r²SCAN predicts that monoclinic TlLa2IO8 in C2/m has a number of 6s electrons per thallium atom in filled states of 0.9, an occupied Tl 6s band center relative to the valence band maximum of -5.32 eV, a number of 6p electrons per thallium atom in filled states of 0.7, an occupied Tl 6p band center relative to the valence band maximum of -2.87 eV, a number of 5d electrons per lanthanum atom in filled states of 1.1 and an occupied La 5d band center relative to the valence band maximum of -2.89 eV.
r²SCAN predicts that hexagonal AgNiSe2 in P6_3/mmc has a number of 4d electrons per silver atom in filled states of 9.8, a DOS-weighted average of E − E_F over occupied Ag 4d states of -4.15 eV, a number of 3d electrons per nickel atom in filled states of 8.6, a DOS-weighted average of E − E_F over occupied Ni 3d states of -2.66 eV, a number of 4p electrons per selenium atom in filled states of 4.6 and a DOS-weighted average of E − E_F over occupied Se 4p states of -3.55 eV.
r²SCAN predicts that tetragonal RhAu8 in I4/mmm has a number of 4d electrons per rhodium atom in filled states of 8.6, a DOS-weighted average of E − E_F over occupied Rh 4d states of -1.31 eV, a number of 5d electrons per gold atom in filled states of 9.7 and a DOS-weighted average of E − E_F over occupied Au 5d states of -4.16 eV.
r2SCAN+rVV10 predicts that monoclinic In(NH3)2F3 in C2/m has a number of 1s electrons per hydrogen atom in filled states of 0.4, an occupied H 1s band center relative to the valence band maximum of -5.34 eV, a number of 2p electrons per fluorine atom in filled states of 5.7 and an occupied F 2p band center relative to the valence band maximum of -1.77 eV.
r2SCAN+rVV10 gives triclinic NpH3CPO5 in P-1 a number of 2p electrons per carbon atom in filled states of 3.6, an occupied C 2p band center relative to the valence band maximum of -4.19 eV, a number of 3p electrons per phosphorus atom in filled states of 1.1, an occupied P 3p band center relative to the valence band maximum of -5.71 eV, a number of 2p electrons per oxygen atom in filled states of 4.6 and an occupied O 2p band center relative to the valence band maximum of -3.35 eV.
r²SCAN gives BaAgAu2In in I-4m2 a number of 5p electrons per barium atom in filled states of 6.0, a DOS-weighted average of E − E_F over occupied Ba 5p states of -13.72 eV, a number of 4d electrons per silver atom in filled states of 9.9, a DOS-weighted average of E − E_F over occupied Ag 4d states of -4.66 eV, a number of 5d electrons per gold atom in filled states of 9.7 and a DOS-weighted average of E − E_F over occupied Au 5d states of -4.53 eV.
r²SCAN predicts that LaRh2As in Cmcm has a number of 4s electrons per arsenic atom in filled states of 1.5, a DOS-weighted average of E − E_F over occupied As 4s states of -12.36 eV, a number of 4p electrons per arsenic atom in filled states of 3.4 and a DOS-weighted average of E − E_F over occupied As 4p states of -4.78 eV.
r²SCAN gives tetragonal CaPaV2O8 in I-4m2 a number of 2p electrons per oxygen atom in filled states of 4.8 and a DOS-weighted average of E − E_F over occupied O 2p states of -5.12 eV.
r²SCAN predicts that hexagonal Sc3RuAl3Sn2 in P-62m has a number of 3d electrons per scandium atom in filled states of 1.8, a DOS-weighted average of E − E_F over occupied Sc 3d states of -1.94 eV, a number of 4d electrons per ruthenium atom in filled states of 7.6, a DOS-weighted average of E − E_F over occupied Ru 4d states of -2.16 eV, a number of 3p electrons per aluminum atom in filled states of 2.3 and a DOS-weighted average of E − E_F over occupied Al 3p states of -3.41 eV.
r²SCAN predicts that monoclinic LaCeNiSe4 in P2_1/m has a number of 5d electrons per lanthanum atom in filled states of 1.8, a number of 4f electrons per lanthanum atom in filled states of 0.2, a DOS-weighted average of E − E_F over occupied La 4f states of -2.02 eV, a number of 5d electrons per cerium atom in filled states of 1.9, a number of 4f electrons per cerium atom in filled states of 1.2 and a DOS-weighted average of E − E_F over occupied Ce 4f states of -0.46 eV.
r2SCAN+rVV10 gives USCl9 in P212121 a number of 6d electrons per uranium atom in filled states of 2.5, a number of 5f electrons per uranium atom in filled states of 2.7, an occupied U 5f band center relative to the valence band maximum of -1.28 eV, a number of 3p electrons per sulfur atom in filled states of 2.6, an occupied S 3p band center relative to the valence band maximum of -7.06 eV and a number of 3p electrons per chlorine atom in filled states of 5.1.
r2SCAN+rVV10 gives orthorhombic Fr3NaBr4 in Cmmm a number of 4p electrons per bromine atom in filled states of 5.8 and an occupied Br 4p band center relative to the valence band maximum of -0.55 eV.
r²SCAN predicts that tetragonal Ti5SnSi2 in I4/mcm has a number of 3d electrons per titanium atom in filled states of 3.0, a DOS-weighted average of E − E_F over occupied Ti 3d states of -1.40 eV, a number of 5s electrons per tin atom in filled states of 1.3, a DOS-weighted average of E − E_F over occupied Sn 5s states of -8.14 eV, a number of 5p electrons per tin atom in filled states of 3.3 and a DOS-weighted average of E − E_F over occupied Sn 5p states of -2.74 eV.
r²SCAN predicts that La2AlGe2 in C2/c has a number of 4s electrons per germanium atom in filled states of 1.3, a DOS-weighted average of E − E_F over occupied Ge 4s states of -8.29 eV, a number of 4p electrons per germanium atom in filled states of 2.8 and a DOS-weighted average of E − E_F over occupied Ge 4p states of -2.39 eV.
r2SCAN+rVV10 predicts that trigonal BaYb2Sb2 in P-3m1 has a number of 5p electrons per barium atom in filled states of 6.0, a DOS-weighted average of E − E_F over occupied Ba 5p states of -14.43 eV, a number of 5d electrons per ytterbium atom in filled states of 1.5, a number of 4f electrons per ytterbium atom in filled states of 13.9 and a number of 5s electrons per antimony atom in filled states of 1.5.
r2SCAN+rVV10 predicts that CsZnIn2Cl5 in I4/mcm has a number of 5p electrons per indium atom in filled states of 0.8, a number of 3p electrons per chlorine atom in filled states of 5.6 and an occupied Cl 3p band center relative to the valence band maximum of -2.79 eV.
r²SCAN gives tetragonal Pt6CuAl in P4/mmm a number of 5d electrons per platinum atom in filled states of 9.0, a DOS-weighted average of E − E_F over occupied Pt 5d states of -3.56 eV, a number of 3d electrons per copper atom in filled states of 9.7, a DOS-weighted average of E − E_F over occupied Cu 3d states of -2.34 eV, a number of 3p electrons per aluminum atom in filled states of 2.1 and a DOS-weighted average of E − E_F over occupied Al 3p states of -5.12 eV.
r²SCAN gives hexagonal BaPd6Ge4 in P-6m2 a number of 4p electrons per germanium atom in filled states of 2.8 and a DOS-weighted average of E − E_F over occupied Ge 4p states of -3.85 eV.
r2SCAN+U+rVV10 predicts that Mg3CoCl8 in R-3m has a number of 3d electrons per cobalt atom in filled states of 7.2, an occupied Co 3d band center relative to the valence band maximum of -2.82 eV, a number of 3p electrons per chlorine atom in filled states of 5.7 and an occupied Cl 3p band center relative to the valence band maximum of -1.94 eV.
r²SCAN gives tetragonal YPt2Zn2 in I4/mmm a number of 4d electrons per yttrium atom in filled states of 2.0, a DOS-weighted average of E − E_F over occupied Y 4d states of -3.09 eV, a number of 5d electrons per platinum atom in filled states of 9.2, a DOS-weighted average of E − E_F over occupied Pt 5d states of -3.41 eV, a number of 3d electrons per zinc atom in filled states of 10 and a DOS-weighted average of E − E_F over occupied Zn 3d states of -7.38 eV.
r²SCAN gives PaTcIn in C2/m a number of 5s electrons per indium atom in filled states of 1.0, a DOS-weighted average of E − E_F over occupied In 5s states of -6.22 eV, a number of 5p electrons per indium atom in filled states of 2.0 and a DOS-weighted average of E − E_F over occupied In 5p states of -2.65 eV.
r2SCAN+rVV10 gives Cr2Se2IBr in Pmm2 a number of 3d electrons per chromium atom in filled states of 4.7, an occupied Cr 3d band center relative to the valence band maximum of -2.25 eV, a number of 4p electrons per selenium atom in filled states of 4.6, an occupied Se 4p band center relative to the valence band maximum of -2.96 eV, a number of 5p electrons per iodine atom in filled states of 5.2 and an occupied I 5p band center relative to the valence band maximum of -2.23 eV.
r2SCAN+U gives MnGaIrO6 in C2/c a number of 3d electrons per manganese atom in filled states of 4.8, an occupied Mn 3d band center relative to the valence band maximum of -3.98 eV, a number of 4s electrons per gallium atom in filled states of 0.5, an occupied Ga 4s band center relative to the valence band maximum of -6.48 eV, a number of 4p electrons per gallium atom in filled states of 0.6 and an occupied Ga 4p band center relative to the valence band maximum of -5.08 eV.
r²SCAN gives orthorhombic Fr2Al2As2O7 in Imm2 a number of 2p electrons per oxygen atom in filled states of 5.1 and an occupied O 2p band center relative to the valence band maximum of -2.85 eV.
r²SCAN gives orthorhombic Na2HgGaF8 in Cmmm a number of 2p electrons per fluorine atom in filled states of 5.6 and an occupied F 2p band center relative to the valence band maximum of -1.73 eV.
r2SCAN+rVV10 predicts that Ba3As2S7 in C2/c has a number of 5p electrons per barium atom in filled states of 6.0, an occupied Ba 5p band center relative to the valence band maximum of -11.87 eV, a number of 4s electrons per arsenic atom in filled states of 1.8, an occupied As 4s band center relative to the valence band maximum of -10.07 eV, a number of 4p electrons per arsenic atom in filled states of 2.8 and a number of 3p electrons per sulfur atom in filled states of 4.8.
r2SCAN+rVV10 predicts that cubic Ba4As2Se in Fd-3m has a number of 4p electrons per selenium atom in filled states of 5.5 and an occupied Se 4p band center relative to the valence band maximum of -1.57 eV.
r²SCAN gives MgZn7O8 in Cm a number of 3d electrons per zinc atom in filled states of 9.9, an occupied Zn 3d band center relative to the valence band maximum of -4.51 eV, a number of 2p electrons per oxygen atom in filled states of 5.4 and an occupied O 2p band center relative to the valence band maximum of -2.93 eV.
r²SCAN predicts that trigonal Ba3AlSn2O9 in P-3m1 has a number of 5p electrons per barium atom in filled states of 5.9, a DOS-weighted average of E − E_F over occupied Ba 5p states of -10.03 eV, a number of 3p electrons per aluminum atom in filled states of 0.7, a DOS-weighted average of E − E_F over occupied Al 3p states of -3.57 eV, a number of 5s electrons per tin atom in filled states of 0.6 and a DOS-weighted average of E − E_F over occupied Sn 5s states of -6.66 eV.
r2SCAN+rVV10 gives monoclinic Rb2YPaSe4 in P2/m a number of 4p electrons per rubidium atom in filled states of 6.0, a DOS-weighted average of E − E_F over occupied Rb 4p states of -12.74 eV, a number of 4d electrons per yttrium atom in filled states of 1.8, a number of 6d electrons per protactinium atom in filled states of 2.4, a number of 5f electrons per protactinium atom in filled states of 1.9 and a DOS-weighted average of E − E_F over occupied Pa 5f states of -0.85 eV.
r2SCAN+rVV10 predicts that monoclinic CuAl2Te3I in Cm has a number of 3d electrons per copper atom in filled states of 9.9, an occupied Cu 3d band center relative to the valence band maximum of -1.94 eV, a number of 3p electrons per aluminum atom in filled states of 1.8, a number of 5s electrons per tellurium atom in filled states of 1.7, an occupied Te 5s band center relative to the valence band maximum of -11.68 eV and a number of 5p electrons per tellurium atom in filled states of 4.5.
r²SCAN predicts that Ca2BiInO6 in R-3 has a number of 6s electrons per bismuth atom in filled states of 0.9, an occupied Bi 6s band center relative to the valence band maximum of -8.19 eV, a number of 6p electrons per bismuth atom in filled states of 1.1, an occupied Bi 6p band center relative to the valence band maximum of -3.52 eV, a number of 5s electrons per indium atom in filled states of 0.6 and an occupied In 5s band center relative to the valence band maximum of -5.11 eV.